Simulation summary

| crystal | symmetry | system | functional | remark | result |
|---|---|---|---|---|---|
| tetragonal BaAgSeF | P4/nmm | Nd-on-Ag substitution, in the growth limit that most favours this defect | r²SCAN with HSE06 band edges | - | formation energy at the VBM for charge state 0 4.35 eV |
| SnZnCa(001) | Pnma | 7.9 Å film | AM05 | - | vacuum work function 1.9 eV |
| Ba4GaSn | P-1 | - | r2SCAN | - | Ba 5d partial density of states at the Fermi level per eV per Ba atom 0.31; Ga 4s partial density of states at the Fermi level per eV per Ga atom 0.008; Ga 4p partial density of states at the Fermi level per eV per Ga atom 0.36; Sn 5s partial density of states at the Fermi level per eV per Sn atom 0.010; Sn 5p partial density of states at the Fermi level per eV per Sn atom 0.14 |
| Mo2WO8 | P-3m1 | - | r2SCAN | - | G 11 GPa; elastic modulus (E) 31 GPa |
| Al10Pd39IrLa6Ca4 | Pmm2 | - | r2SCAN | - | decomposition energy ΔEd (compound minus competing phases) 26 meV per atom; Fermi-level density of states 0.25 per eV per atom |
| AlCr2VB4 | Pmmm | - | SevenNet-l3i5 (machine-learned potential) | - | shear modulus (VRH average) 127.5 GPa; polycrystalline Young's modulus (Hill) 326.4 GPa; Voigt-Reuss-Hill Poisson ratio ν_VRH 0.280; isotropic aggregate VP 8.902 km s⁻¹; transverse sound velocity vt of the polycrystalline aggregate 4.920 km s⁻¹; Debye temperature ΘD from the average sound velocity 788.4 K |
| PdTiGe | P-6m2 | - | SevenNet-l3i5 (machine-learned potential) | - | lowest zone-center optical phonon frequency (negative if imaginary) 97.71 cm-1 |
| ZrSi2 | Cmcm | - | r2SCAN | - | Zr 4d partial density of states at the Fermi level per eV per Zr atom 0.39; Si 3p partial density of states at the Fermi level per eV per Si atom 0.096 |
| SnCu5Pd6 | Cmmm | - | r2SCAN | - | L* (CIELAB colour) 82; CIELAB a* 1; CIELAB b* (+ yellow, − blue) 7; C*ab 7 |
| Sn5Co4 | P21/m | - | r2SCAN | - | density of states at the Fermi energy 0.31 per eV per atom |
| Y4P2Te | R-3m | - | r²SCAN+rVV10 | - | DOS at the Fermi level (SOC included) 0.41 per eV per atom |
| RbSrVBr6 | P-31c | - | r²SCAN with spin–orbit coupling | - | spin-only saturation magnetization μ₀M_s 0.07 T |
| Bi2ZrBa | R-3m | - | r²SCAN+rVV10 | - | 11 component of the elastic stiffness tensor in Voigt notation 80.1 GPa; 12 component of the elastic stiffness tensor in Voigt notation 25.0 GPa; 13 component of the elastic stiffness tensor in Voigt notation 39.5 GPa; 33 component of the elastic stiffness tensor in Voigt notation 83.4 GPa; 44 component of the elastic stiffness tensor in Voigt notation 42.5 GPa; 14 component of the elastic stiffness tensor in Voigt notation 20.3 GPa |
| InPd5Ca2 | I4/mmm | - | r2SCAN | metallic, and in good metals electrons carry most of the heat | B/G 2.31; vl 4.39 km s⁻¹; transverse sound velocity 2.30 km s⁻¹; mean sound velocity vm 2.57 km s⁻¹; Debye temperature θD 294 K; minimum lattice thermal conductivity 0.73 W m-1 K-1 |
| Ti2Ag4S2Te3Se | P1 | - | r2SCAN | - | electron effective mass 0.71 mₑ |
| BaSrGa6Al2 | Pmn21 | 2 + 2 superlattice | MACE-MPA-0 (machine-learned potential) | - | shear modulus (VRH average) 24.33 GPa; polycrystalline Young's modulus (Hill) 62.06 GPa; Voigt-Reuss-Hill Poisson ratio ν_VRH 0.276; isotropic aggregate VP 3.925 km s⁻¹; transverse sound velocity vt of the polycrystalline aggregate 2.185 km s⁻¹; Debye temperature ΘD from the average sound velocity 255.8 K |